DFT results

Calculations on the (10-10) surface of Nd3CuSnS7 (P63) (ending in half a plane of Cu over S) with r²SCAN yield a surface energy γ of 0.68 J/m^2.
With r²SCAN, we obtain for a (100)-oriented Zr$_{4}$N surface (P2/m) a surface energy γ of 1.90 J/m^2.
With r²SCAN, we obtain for a (011)-oriented Ir$_{8}$SiAs$_{23}$ surface (Pm) a surface energy γ of 1.37 J/m^2.
With HSEsol, we obtain for a (001)-oriented Ti$_{5}$C$_{4}$O surface (Immm) (t$_{film}$ = 22.8 Å) (remark: doubtful: it includes the strain energy of another functional's geometry) a surface energy γ of 3.87 J/m^2.
Calculations on a (010)-oriented Ca$_{3}$Bi$_{2}$O$_{6}$ surface (P2$_{1}$/c) with r²SCAN yield a surface energy γ of 0.20 J/m^2.
With r²SCAN, we obtain for a (102)-oriented Fe$_{5}$SiB$_{2}$ surface (I4/mcm) a surface energy γ of 2.35 J/m^2.
With r²SCAN, we obtain for the (011) surface of Bi3AlSb2O11 (Pc) a surface energy γ of 1.13 J/m^2.
Calculations on a (130)-oriented MgNiGe$_{2}$O$_{6}$ surface (C2/c) with r²SCAN yield a surface energy γ of 1.11 J/m^2.
With r2SCAN+rVV10, we obtain for the (10-10) surface of Ag2Mg2CdTe4 (P-3m1) a surface energy γ of 0.48 J/m^2.
Calculations on a (110)-oriented ScCo$_{4}$In surface (F-43m) with r²SCAN yield a surface energy γ of 1.90 J/m^2.
Calculations on a (311)-oriented C1b MnAuSn surface with r²SCAN yield a surface energy γ of 1.08 J/m^2.
With r2SCAN+rVV10, we obtain for a (001)-oriented Mg$_{2}$CuAgSb$_{2}$ surface (I-4c2) a surface energy γ of 0.69 J/m^2.
Calculations on the (101) surface of PdSi3P4 (I-42m) (ending in half a plane of Pd over P) with r²SCAN yield a surface energy γ of 0.78 J/m^2.
With r2SCAN+rVV10, we obtain for a (111)-oriented La$_{2}$InTe surface (Cmcm) a surface energy γ of 0.79 J/m^2.
With r²SCAN, we obtain for a (10-10)-oriented AuInO$_{2}$ surface (P6$_{3}$/mmc) a surface energy γ of 0.82 J/m^2.
With HSE, we obtain for a (110)-oriented CrTiZrN$_{3}$ surface (I4mm) (t$_{film}$ = 6.5 Å) (remark: doubtful: it includes the strain energy of another functional's geometry) a surface energy γ of 0.96 J/m^2.
Calculations on a (0001)-oriented NiF$_{3}$ surface (R-3) (top layer half a layer of Ni, then 3 F) with r2SCAN+U (remark: The electron affinity lies outside the usual range, so it may be wrong) yield a surface energy γ of 0.71 J/m^2.
Calculations on a (110)-oriented Zn$_{3}$Ta$_{2}$O$_{8}$ surface (C2/c) with r²SCAN yield a surface energy γ of 0.74 J/m^2.
With BEEF-vdW, we obtain for the (10-11) surface of corundum-type V2O3 (R-3c) (6.0 Å film) (remark: doubtful: it includes the strain energy of another functional's geometry) a surface energy γ of 1.45 J/m^2.
With r2SCAN+rVV10, we obtain for the (310) surface of TlAuBr4 (C2/c) (remark: may be polar) a surface energy γ of 0.27 J/m^2.
Calculations on a (11-20)-oriented BaZnOS surface (P3m1) (t$_{film}$ = 8.0 Å) with HSE yield a surface energy γ of 0.47 J/m^2.
With r2SCAN+SOC, we obtain for a (001)-oriented TaNb$_{10}$ surface (C2/m) (t$_{film}$ = 14.1 Å) (remark: doubtful: it includes the strain energy of another functional's geometry) a surface energy γ of 2.44 J/m^2.
With SCAN+rVV10, we obtain for the (100) surface of Ag2CdSiS4 (I-42m) (11.0 Å film) (remark: doubtful: it includes the strain energy of another functional's geometry) a surface energy γ of 0.82 J/m^2.
Calculations on a (001)-oriented Hf$_{3}$Se$_{4}$ surface (C2/m) (t$_{film}$ = 11.8 Å) with r²SCAN yield a surface energy γ of 1.33 J/m^2.
With r²SCAN, we obtain for a (102)-oriented BaMnPF surface (P4/nmm) (top layer MnF, then Ba) a surface energy γ of 0.64 J/m^2.
With r²SCAN, we obtain for a (10-11)-oriented CdMo$_{6}$S$_{8}$ surface (R-3) (top layer half a layer of Cd, then S) a surface energy γ of 0.48 J/m^2.
With r²SCAN, we obtain for a (011)-oriented Ni$_{11}$OsP$_{4}$ surface (P1) (without spin polarization) a surface energy γ of 1.87 J/m^2.
With HSE, we obtain for a (001)-oriented Pd$_{3}$PtGe$_{2}$ surface (C2/c) (t$_{film}$ = 5.7 Å) (remark: doubtful: it includes the strain energy of another functional's geometry) a surface energy γ of 1.31 J/m^2.
With r2SCAN+rVV10, we obtain for a (101)-oriented anti-Ruddlesden-Popper Sr$_{4}$P$_{2}$O surface (I4/mmm) (top layer half a layer of SrO, then Sr) a surface energy γ of 0.76 J/m^2.
With r2SCAN+rVV10, we obtain for the (011) surface of Ca2Sb2O7 (Imma) (remark: may be polar) a surface energy γ of 1.85 J/m^2.
Calculations on a (001)-oriented Co$_{2}$Cu$_{2}$Al surface (I4/mmm) (t$_{film}$ = 14.2 Å) with GGA-PBEsol yield a surface energy γ of 1.89 J/m^2.
Calculations on a (210)-oriented Mn$_{2}$Al$_{3}$ surface (P4$_{1}$32) with r²SCAN yield a surface energy γ of 1.53 J/m^2.